Computed values

At the PET-OMat-S (machine-learned potential) level, ZnGa2HfN4 (space group I-42m) shows an elastic constant C44 of 81.71 GPa, a VRH Poisson's ratio of 0.311, an isotropic aggregate V_P of 5.787 km s⁻¹, a S-wave velocity of the polycrystalline material of 3.032 km s⁻¹ and an elastic Debye temperature θ_D of 432.4 K.
At the r²SCAN level, Ti6GeTe2 (space group P-62m) shows a total spin moment M_spin with spin–orbit coupling (SOC) of 2.48 μB per formula unit.